Computed values

Calculations on rhombohedral Na₂HfTeO₆ (space group R-3) with DFT-r2SCAN yield a unit cell volume (hexagonal axes) of 356.1 Å³, a number of formula units Z of 3 and a volume per atom of 11.87 Å³.

With r²SCAN+rVV10, we obtain for orthorhombic Cs₅Au₃O₂ (space group Pbam) a conventional cell volume of 659.8 Å³ and a number of formula units Z of 2.

Calculations on Al2B4N3P3 (space group Amm2) with DFT (LDA) yield a unit cell volume (Z = 2) of 318.7 Å³.

With DFT-PBEsol, we obtain for rhombohedral PbSnTe₂ (space group R3m) a unit-cell volume (hexagonal axes, Z = 3) of 395.2 Å³.

With PBEsol+U, we obtain for tetragonal Ag₆S₂Se (space group I4/mmm) a unit cell volume (Z = 2) of 350.4 Å³ and a volume per atom of 19.47 Å³.

Calculations on tetragonal CdHgS₂ (space group P-4m2) with DFT-PBE yield a cell volume V of 105.9 Å³, a number of formula units Z of 1 and a volume per atom of 26.46 Å³.

With PET-OMAD-S (machine-learned potential), we obtain for tetragonal Nb₂MoWSe₁₀ (space group P-4m2) a unit cell volume of 391.3 Å³ and a number of formula units Z of 1.

Calculations on monoclinic GeSiCSn (space group Cc) with DFT-HSE06 yield a cell volume (16 atoms) of 283.7 Å³.

Calculations on hexagonal HfAl (space group P-6m2) with SevenNet-0 (machine-learned potential) yield a cell volume of 39.26 Å³, a number of atoms in the cell of 2 and a volume per atom of 19.63 Å³.

With DFT-PBEsol, we obtain for trigonal TlAu₃S₂ (space group P-3m1) a unit cell volume of 146.3 Å³, a number of formula units Z of 1 and a volume per atom of 24.38 Å³.

With CHGNet 0.3.0 (machine-learned potential), we obtain for 2H-CuAlO₂ a unit cell volume (Z = 2) of 81.68 Å³.

With optB88-vdW, we obtain for Au2CS3 (space group P21/m) a unit-cell volume (12 atoms) of 254.3 Å³.

With DFT-r2SCAN, we obtain for monoclinic CoNi₂Sn₄ (space group C2/m) a cell volume of 247.0 Å³ and a number of formula units Z of 2.

With HSEsol, we obtain for orthorhombic RbPbSb (space group Imm2) a unit cell volume (12 atoms) of 434.9 Å³ and a volume per atom of 36.24 Å³.

With SevenNet-0 (machine-learned potential), we obtain for tetragonal SrCo₄Ge₆ (space group I-42m) a unit cell volume of 352.3 Å³, a number of atoms in the cell of 22 and a volume per atom of 16.01 Å³.

With DFT-r2SCAN, we obtain for orthorhombic ZrRh (space group Cmcm) a volume of the unit cell (Z = 4) of 144.1 Å³.

With r²SCAN+rVV10, we obtain for BaTh2ZnP4 (space group Cmcm) a unit cell volume of 830.7 Å³, a number of atoms in the cell of 32 and a volume per atom of 25.96 Å³.

Calculations on orthorhombic PbLi₄P₂ (space group Cmmm) with DFT (LDA) yield a cell volume V of 240.2 Å³ and a number of formula units Z of 2.

Calculations on trigonal MgZnO₂ (space group P3m1) with DFT (LDA) yield a unit-cell volume of 45.85 Å³, a number of atoms in the cell of 4 and a volume per atom of 11.46 Å³.

With r²SCAN+U, we obtain for monoclinic Bi₅FeTi₃O₁₅ (space group Cm) a unit cell volume (Z = 2) of 631.7 Å³ and a volume per atom of 13.16 Å³.

With r²SCAN+rVV10, we obtain for monoclinic Be₃Sb₂P₄ (space group P2₁/m) a unit cell volume of 688.0 Å³, a number of atoms in the cell of 36 and a volume per atom of 19.11 Å³.

With r²SCAN+rVV10, we obtain for orthorhombic Cs₂Mn₃Se₄ (space group Ibam) a volume of the conventional unit cell of 1040 Å³ and a number of atoms in the cell of 36.

Calculations on triclinic Nb₃V₂Ge (space group P1) with DFT-r2SCAN yield a conventional cell volume of 478.5 Å³ and a number of formula units Z of 5.

With PET-OMat-S (machine-learned potential), we obtain for monoclinic Ni₃CoB₄ (space group Pm) a cell volume V of 63.71 Å³, a number of formula units Z of 1 and a volume per atom of 7.963 Å³.

Calculations on tetragonal LaTaN₂O (space group P4mm) with DFT (LDA) yield a unit cell volume (Z = 1) of 65.86 Å³.

With GFN1-xTB (tight binding), we obtain for trigonal NbSi₅C₆ (space group P3m1) a cell volume (Z = 1) of 140.5 Å³.

Calculations on Cd3Cu3S2Se4 (space group P-3m1) with DFT-r2SCAN yield a unit cell volume of 226.4 Å³, a number of atoms in the cell of 12 and a volume per atom of 18.86 Å³.

Calculations on monoclinic HfZrV₄N₆ (space group C2/m) with PW91 yield a cell volume of 241.5 Å³ and a number of formula units Z of 2.

Calculations on Ag2CdGeTe2Se2 (space group C2) with DFT-r2SCAN yield a volume of the conventional unit cell (16 atoms) of 466.6 Å³.

With DFT (LDA), we obtain for rhombohedral LuCuO₂ (space group R-3m) a cell volume V (hexagonal axes) of 167.1 Å³ and a number of atoms in the cell of 12.

Calculations on rhombohedral In₂NSb (space group R3m) with DFT-PBEsol yield a unit-cell volume (hexagonal axes, 12 atoms) of 280.6 Å³ and a volume per atom of 23.39 Å³.

Calculations on SnGe (space group R-3m) with DFT-PBE yield a unit cell volume (hexagonal axes) of 360.3 Å³, a number of atoms in the cell of 12 and a volume per atom of 30.03 Å³.